Computed values

When triclinic Mn3As2O8 [No. 2] is calculated with PBEsol (remark: not the ground state), the magnetic moment is 15.00 μB/formula unit.
When orthorhombic NiRuF7 [No. 74] is calculated with r2SCAN+U, the net moment is 1.00 μB/formula unit.
We ran r2SCAN on cubic Mn4Ir7Ge6 [No. 229] (remark: the magnetic order is undecided) and found that its total magnetization is 18.51 μB per formula unit.
We ran r2SCAN+SOC on rhombohedral KPrS2 [No. 166] (remark: other calculations of this phase find no net moment) and found that its net magnetic moment per f.u. is 1.99 Bohr magnetons.
When triclinic Sr4GdSn11O16 [No. 1] is calculated with r2SCAN, the net magnetic moment is 0.00 μB/formula unit.
When hexagonal ZrI3 (zirconium(III) iodide) [No. 193] is calculated with r2SCAN+rVV10, the total spin moment is 0.00 μB per formula unit.
When rhombohedral Sr4PdSe3 [No. 166] is calculated with r2SCAN+rVV10, the net magnetic moment is 0.00 μB/formula unit.
We ran PBE0 on trirutile-type magnesium ditantalate and found that its net magnetic moment is 0.00 μB/formula unit.
When tetragonal PrMnTiSn2 [No. 119] is calculated with mBEEF (remark: doubtful; another spin order may be lower), the total magnetic moment is 4.32 μB/formula unit.
We ran PBE on cubic LiYPtPb [No. 216] and found that its net magnetic moment per f.u. is 0.00 Bohr magnetons.
When orthorhombic TbMnWO6 [No. 33] is calculated with r2SCAN+U (remark: 4f moments left out), the magnetic moment per formula unit is 4.00 μB.
When monoclinic Pd3AgBi [No. 11] is calculated with r2SCAN+rVV10, the total spin moment is 0.00 μB per formula unit.
When Zr3NbC2N2 [R-3m] is calculated with r2SCAN, the magnetic moment is 0.00 μB/formula unit.
We ran r2SCAN+U on V6O11 [P-1] and found that its total magnetic moment per formula unit is 8.00 μB.
We ran r2SCAN on La4Rh6O19 [I23] (remark: the magnetic order is undecided) and found that its net magnetic moment is 8.00 μB/formula unit.
When K14MnNiO9 [P3] is calculated with PBE+U (remark: another spin order may be lower), the total magnetic moment is 7.0 μB/formula unit.
We ran r2SCAN on orthorhombic HfNiAu [No. 62] and found that its magnetic moment is 0.00 μB per formula unit.
We ran r2SCAN on Au5Sn [R32] and found that its total spin moment is 0.00 μB/formula unit.
When triclinic Pd72Si23As [No. 1] is calculated with r2SCAN, the net magnetic moment per f.u. is 0.00 Bohr magnetons.
We ran r2SCAN on tetragonal La2Yb2Sb3 [No. 139] (remark: the magnetic order is undecided) and found that its total magnetic moment is 0.19 μB/formula unit.
When NaSrTiOsO6 [C2/m] is calculated with r2SCAN+U, the net moment is 0.00 μB/formula unit.
We ran r2SCAN+rVV10 on trigonal K2B3ON3 [No. 150] and found that its magnetic moment per formula unit is 0.00 μB.
When monoclinic CaNiGe [No. 14] is calculated with r2SCAN, the net magnetic moment is 0.00 μB/formula unit.
We ran B3PW91 on TlFeF6 [R-3] (remark: other calculations of this phase find no net moment) and found that its total magnetic moment is 5.00 μB/formula unit.
When NaGdTi16Ge14O48 [R3] is calculated with r2SCAN+U+rVV10 (remark: the magnetic order is undecided), the magnetic moment per formula unit is 7.00 μB.
When orthorhombic Sr2Sn [No. 62] is calculated with r2SCAN, the total magnetic moment per formula unit is 0.00 μB.
We ran r2SCAN on trigonal Bi2Sb [No. 164] and found that its magnetic moment is 0.00 μB/formula unit.
When hexagonal CaGdNi2P2 [No. 194] is calculated with r2SCAN, the net moment is 7.04 μB/formula unit.
We ran r2SCAN+rVV10 on orthorhombic LiGa6Si [No. 44] and found that its total magnetic moment is 0.00 μB per formula unit.
When Hf2CrMn2Fe [C2/m] is calculated with EV93 (remark: doubtful; another spin order may be lower), the net magnetic moment per f.u. is 3.38 Bohr magnetons.
When orthorhombic Fe2BrF5 [No. 38] is calculated with r2SCAN+U, the magnetic moment is 0.00 μB/formula unit.
When tetragonal Fe3Ni [No. 139] is calculated with r2SCAN, the total magnetic moment is 9.2 μB/formula unit.